DFT results

r²SCAN+SOC predicts that holes in cubic Li4BH10N3 (I213, #199) (remark: The holes are so heavy that they may hop rather than move in bands, which the calculation assumes) has a highest power factor normalised by the relaxation time at 300 K of 5.0 ×10¹⁰ W/(m K² s), a highest power factor normalised by the relaxation time at 600 K of 6.6 ×10¹⁰ W/(m K² s) and a highest power factor normalised by the relaxation time at 900 K of 6.7 ×10¹⁰ W/(m K² s).
r²SCAN+SOC predicts that holes in orthorhombic CrNa2O4 (Cmcm, #63) has a highest power factor normalised by the relaxation time at 300 K of 9.4 ×10¹⁰ W/(m K² s), a highest power factor normalised by the relaxation time at 600 K of 18 ×10¹⁰ W/(m K² s) and a highest power factor normalised by the relaxation time at 900 K of 19 ×10¹⁰ W/(m K² s).
HSE06+SOC predicts that holes in monoclinic ordered Sn0.5Ge0.5Te (Pm, #6) has a highest power factor normalised by the relaxation time at 300 K of 16 ×10¹⁰ W/(m K² s), a highest power factor normalised by the relaxation time at 600 K of 50 ×10¹⁰ W/(m K² s) and a highest power factor normalised by the relaxation time at 900 K of 85 ×10¹⁰ W/(m K² s).
r²SCAN+SOC predicts that mobile electrons in triclinic AsS2 (P-1, #2) has a highest power factor normalised by the relaxation time at 300 K of 19 ×10¹⁰ W/(m K² s), a highest power factor normalised by the relaxation time at 600 K of 44 ×10¹⁰ W/(m K² s) and a highest power factor normalised by the relaxation time at 900 K of 67 ×10¹⁰ W/(m K² s).
HSE06+SOC predicts that holes in orthorhombic TaZn2N3 (Cmc21, #36) has a highest power factor normalised by the relaxation time at 300 K of 10 ×10¹⁰ W/(m K² s), a highest power factor normalised by the relaxation time at 600 K of 22 ×10¹⁰ W/(m K² s) and a highest power factor normalised by the relaxation time at 900 K of 33 ×10¹⁰ W/(m K² s).
r²SCAN+SOC gives holes in orthorhombic IrGeP (Pmn21, #31) (remark: The undoped crystal's own electrons and holes change the coefficient by 10 μV/K or more up to 10¹⁸ per cm³ at 300 K, up to 10¹⁹ at 600 K and up to 10²⁰ at 900 K, and the second set's often at heavier doping and lower temperature too. Those values hang on the gap, and on giving electrons and holes the same relaxation time. r2SCAN usually makes a gap too narrow. HSE06 gives these bands a gap of 0.45 eV) a largest ratio of power factor to scattering time at 300 K with a thermopower of at least 100 μV/K in magnitude of 18 ×10¹⁰ W/(m K² s).
r²SCAN+SOC predicts that electrons in tetragonal SrSnO3 (I4/mcm) has a highest power factor normalised by the relaxation time at 300 K of 2.3 ×10¹⁰ W/(m K² s), a highest power factor normalised by the relaxation time at 600 K of 6.4 ×10¹⁰ W/(m K² s) and a highest power factor normalised by the relaxation time at 900 K of 12 ×10¹⁰ W/(m K² s).
HSE06+SOC gives mobile electrons in trigonal Sn2Sb2Te4S (P-3m1, #164) a largest ratio of power factor to scattering time at 300 K with a thermopower of at least 100 μV/K in magnitude of 1.9 ×10¹⁰ W/(m K² s).
HSE06+SOC gives mobile electrons in rhombohedral ZrZnBi2O6 (R3, #146) a highest power factor normalised by the relaxation time at 300 K of 9.6 ×10¹⁰ W/(m K² s), a highest power factor normalised by the relaxation time at 600 K of 23 ×10¹⁰ W/(m K² s) and a highest power factor normalised by the relaxation time at 900 K of 32 ×10¹⁰ W/(m K² s).
r²SCAN+SOC gives mobile electrons in monoclinic CdCu2GeTeSe3 (Cm, #8) (remark: The undoped crystal's own electrons and holes change the coefficient by 10 μV/K or more up to 10¹⁸ per cm³ at 600 K and up to 10¹⁹ at 900 K, and the second set's often at heavier doping and lower temperature too. Those values hang on the gap, and on giving electrons and holes the same relaxation time. r2SCAN usually makes a gap too narrow. HSE06 gives these bands a gap of 0.72 eV) a largest ratio of power factor to scattering time at 300 K with a thermopower of at least 100 μV/K in magnitude of 0.74 ×10¹⁰ W/(m K² s) and a largest ratio of power factor to scattering time at 600 K with a thermopower of at least 100 μV/K in magnitude of 8.3 ×10¹⁰ W/(m K² s).
HSE06+SOC predicts that mobile electrons in monoclinic WTa12O33 (C2, #5) has a highest power factor normalised by the relaxation time at 300 K of 4.0 ×10¹⁰ W/(m K² s), a highest power factor normalised by the relaxation time at 600 K of 7.8 ×10¹⁰ W/(m K² s) and a highest power factor normalised by the relaxation time at 900 K of 11 ×10¹⁰ W/(m K² s).
HSE06+SOC predicts that holes in monoclinic PtSr2TeO6 (C2/m, #12) has a highest power factor normalised by the relaxation time at 300 K of 11 ×10¹⁰ W/(m K² s), a highest power factor normalised by the relaxation time at 600 K of 19 ×10¹⁰ W/(m K² s) and a highest power factor normalised by the relaxation time at 900 K of 22 ×10¹⁰ W/(m K² s).
HSE06+SOC predicts that mobile electrons in monoclinic Ca5SrS6 (C2/m, #12) has a highest power factor normalised by the relaxation time at 300 K of 11 ×10¹⁰ W/(m K² s), a highest power factor normalised by the relaxation time at 600 K of 29 ×10¹⁰ W/(m K² s) and a highest power factor normalised by the relaxation time at 900 K of 50 ×10¹⁰ W/(m K² s).
r²SCAN+SOC gives holes in monoclinic SrSb2O4 (C2/m, #12) a highest power factor normalised by the relaxation time at 300 K of 7.2 ×10¹⁰ W/(m K² s), a highest power factor normalised by the relaxation time at 600 K of 25 ×10¹⁰ W/(m K² s) and a highest power factor normalised by the relaxation time at 900 K of 35 ×10¹⁰ W/(m K² s).
r²SCAN+SOC predicts that mobile electrons in rhombohedral SnBi2Se4 (R-3m, #166) (remark: The undoped crystal's own electrons and holes change the coefficient by 10 μV/K or more up to 10¹⁸ per cm³ at 300 K, up to 10¹⁹ at 600 K and up to 10²⁰ at 900 K, and the second set's often at heavier doping and lower temperature too. Those values, of which some even have their sign reversed, hang on the gap, and on giving electrons and holes the same relaxation time. r2SCAN usually makes a gap too narrow. HSE06 gives these bands a gap of 0.20 eV) has a largest ratio of power factor to scattering time at 300 K with a thermopower of at least 100 μV/K in magnitude of 1.6 ×10¹⁰ W/(m K² s) and a largest ratio of power factor to scattering time at 600 K with a thermopower of at least 100 μV/K in magnitude of 4.0 ×10¹⁰ W/(m K² s).
r²SCAN+SOC gives electrons in LaWBO6 (P21) a highest power factor normalised by the relaxation time at 300 K of 12 ×10¹⁰ W/(m K² s), a highest power factor normalised by the relaxation time at 600 K of 22 ×10¹⁰ W/(m K² s) and a highest power factor normalised by the relaxation time at 900 K of 29 ×10¹⁰ W/(m K² s).
HSE06+SOC predicts that holes in In2SnTe4 (I-4) has a highest power factor normalised by the relaxation time at 300 K of 20 ×10¹⁰ W/(m K² s), a highest power factor normalised by the relaxation time at 600 K of 47 ×10¹⁰ W/(m K² s) and a highest power factor normalised by the relaxation time at 900 K of 63 ×10¹⁰ W/(m K² s).
HSE06+SOC predicts that electrons in Ba2H3Br (P-3m1) has a largest ratio of power factor to scattering time at 300 K with a thermopower of at least 100 μV/K in magnitude of 11 ×10¹⁰ W/(m K² s).
HSE06+SOC gives mobile electrons in orthorhombic SnLa2O5 (Pbam, #55) a highest power factor normalised by the relaxation time at 300 K of 3.7 ×10¹⁰ W/(m K² s), a highest power factor normalised by the relaxation time at 600 K of 13 ×10¹⁰ W/(m K² s) and a highest power factor normalised by the relaxation time at 900 K of 24 ×10¹⁰ W/(m K² s).
HSE06+SOC gives electrons in tetragonal WSi2 (I4/mmm) a highest power factor normalised by the relaxation time at 300 K of 0.0051 ×10¹⁰ W/(m K² s), a highest power factor normalised by the relaxation time at 600 K of 0.064 ×10¹⁰ W/(m K² s) and a highest power factor normalised by the relaxation time at 900 K of 0.55 ×10¹⁰ W/(m K² s).
HSE06+SOC predicts that holes in αII-VO5P has a highest power factor normalised by the relaxation time at 300 K of 7.2 ×10¹⁰ W/(m K² s), a highest power factor normalised by the relaxation time at 600 K of 21 ×10¹⁰ W/(m K² s) and a highest power factor normalised by the relaxation time at 900 K of 34 ×10¹⁰ W/(m K² s).
r²SCAN+SOC gives mobile electrons in tetragonal GaMg2CuSe4 (I-42m, #121) a highest power factor normalised by the relaxation time at 300 K of 3.0 ×10¹⁰ W/(m K² s), a highest power factor normalised by the relaxation time at 600 K of 10 ×10¹⁰ W/(m K² s) and a highest power factor normalised by the relaxation time at 900 K of 20 ×10¹⁰ W/(m K² s).
HSE06+SOC predicts that mobile electrons in monoclinic BiSbTe3 (P2/m, #10) has a highest power factor normalised by the relaxation time at 300 K of 5.8 ×10¹⁰ W/(m K² s).
HSE06+SOC gives holes in tetragonal Ga3Ta (I4/mmm, #139) a highest power factor normalised by the relaxation time at 300 K of 3.0 ×10¹⁰ W/(m K² s), a highest power factor normalised by the relaxation time at 600 K of 6.4 ×10¹⁰ W/(m K² s) and a highest power factor normalised by the relaxation time at 900 K of 7.6 ×10¹⁰ W/(m K² s).